Simulation summary

## tetragonal CuAl2(101)/wurtzite-stannite Cu2CdSiS4(010) stack
r²SCAN+rVV10 with HSE06 band edges results
remark: this method failed a lab check: a barrier's change between two metals on one substrate
n-SBH: 0.76 eV
p-SBH: 1.60 eV

## Er5Si3 contact to c-BN(110)
r²SCAN with HSE06 band edges results
remark: this method failed its lab check; 4f levels left out
n-SBH: 2.71 eV
p-SBH: 3.07 eV

## TiP on Ge(001)
r²SCAN with HSE06 band edges results
remark: this method failed its lab check
n-SBH: 0.43 eV
p-SBH: 0.22 eV

## Ni3B contact to O-terminated diamond(100)
r²SCAN with HSE06 band edges results
remark: this method failed its lab check
n-SBH: 3.04 eV
p-SBH: 2.26 eV

## VSn2 on InGaP2(110)
r²SCAN with HSE06 band edges results
remark: this method failed its lab check
n-SBH: 0.94 eV
p-SBH: 0.80 eV

## ZrAg contact to AlN(000-1)
r²SCAN with HSE06 band edges results
remark: this method failed its lab check
n-SBH: 2.40 eV
p-SBH: 3.21 eV

## rutile-type IrO2(110)/tetragonal Ba2OTe(001) stack
r²SCAN+rVV10 with HSE06 band edges results
remark: this method failed a lab check: a barrier's change between two metals on one substrate
n-SBH: 1.54 eV
p-SBH: 0.88 eV

## CaSi on Si(001), with segregated O
r²SCAN with HSE06 band edges results
remark: this method failed its lab check
n-SBH: 0.48 eV
p-SBH: 0.64 eV

## orthorhombic PtGe(101)/trigonal Ge2Sb2Te5(0001) stack
r²SCAN+rVV10 with HSE06 band edges results
remark: this method failed a lab check: a barrier's change between two metals on one substrate
n-SBH: 0.07 eV
p-SBH: 0.26 eV

## VNi2 on GaN(10-10)
r²SCAN with HSE06 band edges results
remark: this method failed its lab check
n-SBH: 0.74 eV
p-SBH: 2.41 eV

## I4/mcm Ta2Ni(110) on I41/amd ZrSiO4(110)
r²SCAN+rVV10 with HSE06 band edges results
remark: this method failed a lab check: a barrier's change between two metals on one substrate
n-SBH: 1.51 eV
p-SBH: 4.98 eV

## hexagonal PdTe(0001)/cubic Mg2Sn(111) stack
r²SCAN+rVV10 with HSE06 band edges results
remark: this method failed a lab check: a barrier's change between two metals on one substrate
n-SBH: -0.09 eV
p-SBH: 0.13 eV

## Sb_As at the Pt(001)/GaAs(001) interface, at a coverage of 1.56 × 10¹⁴ atoms cm⁻²
HSE06 results
remark: an idealized interface; the same calculation in r2SCAN failed its lab check on Si and Ge
electron barrier height: 0.90 eV
p-type Schottky barrier height: 0.45 eV

## Cr3Si contact to Si(100), with W segregation
r²SCAN with HSE06 band edges results
remark: this method failed its lab check
n-SBH: 0.53 eV
p-SBH: 0.59 eV

## Ta2AlC contact to AlN(10-10)
r²SCAN with HSE06 band edges results
remark: this method failed its lab check
n-SBH: 2.61 eV
p-SBH: 3.00 eV

## cubic CoSi2(111)/hexagonal InGaO3(0001) stack
r²SCAN+rVV10 with HSE06 band edges results
remark: this method failed a lab check: a barrier's change between two metals on one substrate
n-SBH: -0.439 eV
p-SBH: 3.74 eV

## Zr2Ga contact to 4H-SiC(000-1)
r²SCAN with HSE06 band edges results
remark: this method failed its lab check
n-SBH: 1.51 eV
p-SBH: 1.63 eV

## P213 CoSi(110) on P63/mmc BN(0001)
r²SCAN+rVV10 with HSE06 band edges results
remark: this method failed a lab check: a barrier's change between two metals on one substrate
n-SBH: 3.44 eV
p-SBH: 2.08 eV

## cubic ScB12(100)/monoclinic AlGa3N4(010) [wurtzite (11-20)] stack
r²SCAN+rVV10 with HSE06 band edges results
remark: this method failed a lab check: a barrier's change between two metals on one substrate
n-SBH: 1.40 eV
p-SBH: 2.33 eV

## hexagonal Nb2AlC(0001)/ReO3-type ScF3(110) stack
r²SCAN+rVV10 with HSE06 band edges results
remark: this method failed a lab check: a barrier's change between two metals on one substrate
n-SBH: 2.23 eV
p-SBH: 6.57 eV

## orthorhombic TiSi(110)/orthorhombic Ag2BaSnSe4(001) stack
r²SCAN+rVV10 with HSE06 band edges results
remark: this method failed a lab check: a barrier's change between two metals on one substrate
n-SBH: 0.87 eV
p-SBH: 0.00 eV

## CaAg contact to AlAs(001)
r²SCAN with HSE06 band edges results
remark: this method failed its lab check
n-SBH: 0.56 eV
p-SBH: 1.43 eV

## Zr2Si contact to Ge(100)
r²SCAN with HSE06 band edges results
n-SBH: 0.497 eV
p-SBH: 0.156 eV

## YGe contact to GaAs(110)
r²SCAN with HSE06 band edges results
remark: this method failed its lab check
n-SBH: 0.27 eV
p-SBH: 0.95 eV

## cubic FeNi3(110)/rock-salt NiO(100) stack
r²SCAN+rVV10 with HSE06 band edges results
remark: this method failed a lab check: a barrier's change between two metals on one substrate
n-SBH: 2.35 eV
p-SBH: 2.27 eV

## ScB12 contact to AlN(0001)
r²SCAN with HSE06 band edges results
remark: this method failed its lab check
n-SBH: 2.19 eV
p-SBH: 3.41 eV

## Pd contact to ZnS(110)
r²SCAN with HSE06 band edges results
remark: this method failed a lab check: a barrier's change between two contacts on one III–V crystal; this method failed a lab check: a barrier's change between two nitrides or other such compounds on Si or Ge
n-SBH: 1.62 eV
p-SBH: 1.74 eV
expt.: Pd on ZnS: Schottky barrier for electrons 1.87 eV (300 K, n-type)

## Bi(0001)/HfO2(−111) (baddeleyite structure)
r²SCAN+rVV10 with HSE06 band edges results
n-SBH: 2.03 eV

## CuZn(110)/Sr-ended SrZrO3(101) (orthorhombic perovskite type)
r²SCAN+rVV10 with HSE06 band edges results
n-SBH: 1.90 eV

## PtSi(110) contact on Si0.5Ge0.5(111) with N at the Ge or Si site of the interface, at a coverage of 1.25 × 10¹⁴ atoms cm⁻²
r2SCAN results
remark: another sort of site lies lower; the Fermi level reaches a band edge; an idealized interface; this method failed its lab check
electron barrier height: 0.65 eV
p-type Schottky barrier height: -0.06 eV

## Ta(110)/Y2O3(110) (bixbyite type)
r²SCAN+rVV10 with HSE06 band edges results
n-SBH: 1.55 eV

## Ag(111)/BaO(110) (rock salt type)
r²SCAN+rVV10 with HSE06 band edges results
n-SBH: 1.36 eV